{"compound": "HgZnS2", "space_group": "Pmn21", "system": "S-on-Hg antisite defect (S_Hg)", "method": "r2SCAN with HSE06 band edges", "remark": "further charges may be stable", "free-to-bound emission linewidth at 300 K (electron capture in charge state +1) [eV]": 0.39}
{"compound": "Ba3Zn2In2", "space_group": "C2/m", "method": "r²SCAN", "elastic stiffness C11 [GPa]": 44.9, "elastic stiffness C12 [GPa]": 16.5, "elastic stiffness C13 [GPa]": 19.1, "elastic stiffness C22 [GPa]": 26.8, "elastic stiffness C23 [GPa]": 23.6, "elastic stiffness C33 [GPa]": 43.5}
{"compound": "V5O12", "space_group": "P1", "method": "r2SCAN+U", "depth of the opposite-spin VBM below the overall VBM [eV]": 1.42, "CBM offset between the two spin channels [eV]": 0.10}
{"compound": "cubic NbIr3 (100) grown on monoclinic B4C (010)", "method": "r2SCAN+rVV10", "remark": "this method failed a lab check: work of separation", "work of separation [J/m^2]": 4.51}
{"compound": "ZrN0.767C0.233", "space_group": "Fm-3m", "system": "configurationally random alloy", "method": "r²SCAN", "ΔH_mix [meV/atom]": -32.8, "enthalpic interaction parameter [eV per shared site]": -0.366, "crystallographic density Dx [g/cm³]": 7.07, "excess volume relative to Vegard's law [%]": 0.1}
{"compound": "Nb3S4", "space_group": "Pnnm", "method": "r2SCAN+rVV10", "highest magnetic moment on any atom [Bohr magnetons]": 0.80, "Js [T]": 0.00, "magnitude of the spin polarisation P at the Fermi energy [%]": 0.00, "energetic preference for ferromagnetism over the lowest-lying alternative ordering [meV per magnetic atom]": -53}
{"compound": "eldfellite-type NaV(SO4)2", "method": "r2SCAN+U", "electron effective mass along b [mₑ]": 6.9, "conduction-band effective mass along a [mₑ]": 26}
{"compound": "Nb2IrSi2", "space_group": "P4/mbm", "method": "GGA-PBEsol", "V/N [Å^3/atom]": 14.9}
{"compound": "CsPuGeS4", "space_group": "P-1", "method": "r2SCAN+rVV10", "abs(m_spin) on Pu (SOC) [Bohr magnetons]": 4.59, "net μ_spin (SOC) [μB per formula unit]": 4.85}
{"compound": "delafossite AgInO2", "space_group": "R-3m", "measured": "band gap 1.92 eV (α, delafossite)", "method": "GGA-PBEsol", "theoretical energy band gap [eV]": 0.26}
{"compound": "BiAuS2", "space_group": "P1", "method": "r2SCAN+rVV10", "E_f [eV atom⁻¹]": -0.22}
{"compound": "TiNi7", "space_group": "Fm-3m", "system": "neutral Ti-on-Ni antisite defect (Ti_Ni) (next to 12 Ni), supercell size: 32 atoms", "method": "r²SCAN", "density of states within about 0.4 eV of the Fermi energy [states/eV per atom]": 0.855, "spin polarization P close to the Fermi level [%]": -60.43, "total spin moment per cell [Bohr magnetons]": 8.583, "maximum spin magnetic moment on a single atom [Bohr magnetons]": 0.907}
{"compound": "SiH", "space_group": "P-3m1", "system": "(0001) face, H-terminated, with Si beneath, from the bulk band edges", "method": "r2SCAN+rVV10", "conduction band minimum below the vacuum level [eV]": 3.08}
{"compound": "MgHg3ZnTe5", "space_group": "R3m", "system": "(11-20) face, 9.1 Å thin film", "method": "MS-B86bl", "remark": "doubtful: it includes the strain energy of another functional's geometry", "E_surf [J/m^2]": 0.11}
{"compound": "Tl3NbO4", "space_group": "Imm2", "method": "HSE06", "theoretical lowest direct bandgap [eV]": 3.82, "theoretical fundamental gap including spin–orbit effects [eV]": 3.22, "theoretical minimum vertical band gap in the presence of SOC [eV]": 3.69}
{"compound": "RhAsP", "space_group": "P21/c", "method": "r²SCAN", "hole–LO-phonon Fröhlich coupling αh": 0.118, "h⁺ polaron binding energy [meV]": 4.5, "hole polaron effective mass [mₑ]": 0.32, "⟨ħω_LO⟩ [meV]": 38}
{"compound": "CuCoCrF6", "space_group": "P-31c", "method": "r2SCAN+U", "shear modulus [GPa]": 16.9, "elastic modulus [GPa]": 47.1, "Poisson's ratio (μ)": 0.39, "crystallographic density Dx [g/cm³]": 4.48, "hydrostatic bulk modulus [GPa]": 66.1, "A^U": 1.5}
{"compound": "Sc2TiNb3Mo3Ga3", "space_group": "Cmm2", "method": "PET-OMAD-S (machine-learned potential)", "transverse sound velocity vt of the polycrystalline aggregate [km s⁻¹]": 2.772, "Debye temperature from elastic wave velocities [K]": 361.9}
{"compound": "LaAu2Zn", "space_group": "Cmcm", "method": "r²SCAN", "Re εr at 633 nm wavelength": -9.1, "imaginary permittivity ε″ at 633 nm": 13}
{"compound": "Ca2Fe2O5", "space_group": "Fmmm", "method": "r2SCAN+U", "electron effective mass [mₑ]": 4.60}
{"compound": "P63/mmc Ti2AlC(0001) on F-43m CdS(111)A", "method": "r2SCAN+rVV10", "remark": "this method failed a lab check: work of separation", "work of separation [J/m^2]": 3.55}
{"compound": "Ti5VGa3", "space_group": "P63/mcm", "method": "r²SCAN", "average Bader charge of Ti [e]": 0.90, "average Bader charge of V [e]": 0.35, "average Bader charge of Ga [e]": -1.61}
{"compound": "Ti2Fe3", "space_group": "I4/mmm", "method": "r2SCAN + spin-orbit coupling", "magnetic polarization J (spin only) [T]": 0.67}
{"compound": "Hf3Si2", "space_group": "P4/mbm", "system": "dilute B solute on Si's site", "method": "r²SCAN", "remark": "with a chemical potential of -1.33 eV for the replaced atom", "enthalpy of solution from the pure element [eV]": -0.05}
{"compound": "orthorhombic Bi2S3", "system": "Sn on the Bi site (Sn_Bi), 4c position, (x, y, z) = (0.01, 0.25, 0.17)", "method": "r2SCAN+rVV10 with HSE06 band edges", "remark": "further charges may be stable", "free-to-bound emission linewidth at 300 K (electron capture in charge state 0) [eV]": 0.33}
{"compound": "Sr2Zn7Ga", "space_group": "P-4m2", "method": "r²SCAN", "volume-normalized absorption cross section of a small nanosphere in water (400–700 nm) [μm²/μm³]": 24, "volume-normalized absorption cross section of a small nanosphere in water (700–1350 nm) [μm²/μm³]": 4.2}
{"compound": "KCuPuBr5", "space_group": "C2/c", "method": "r2SCAN+rVV10", "theoretical lowest direct bandgap [eV]": 0.88}
{"compound": "In5Pb3", "space_group": "P4/mmm", "method": "r²SCAN", "R(450 nm) [%]": 83, "R(550 nm) [%]": 84, "R(633 nm) [%]": 84, "R(650 nm) [%]": 83}
{"compound": "Ca48Ge7MoO64", "space_group": "Fm-3m", "method": "r²SCAN", "V/N [Å^3/atom]": 13.9}
{"compound": "SrNiSn", "space_group": "P4/nmm", "method": "r²SCAN", "mean Bader atomic volume of strontium [Å^3]": 21.9, "mean Bader atomic volume of nickel [Å^3]": 17.4, "mean Bader atomic volume of tin [Å^3]": 36.0}
{"compound": "TaN (10-11) (P-6m2) grown on cubic ZnS (110)", "method": "r2SCAN+rVV10", "d_min (film–substrate) [angstrom]": 2.37, "interface dipole (ID) [eV]": -0.216}
{"compound": "CsKHfO3", "space_group": "Cmcm", "method": "r2SCAN shifted to the HSE06 gap", "long-wavelength refractive index": 1.76, "ε∞": 3.11, "n(589 nm)": 1.79, "Δn (long-wavelength limit)": 0.059, "refractive-index anisotropy at 589 nm": 0.063, "Abbe coefficient": 44}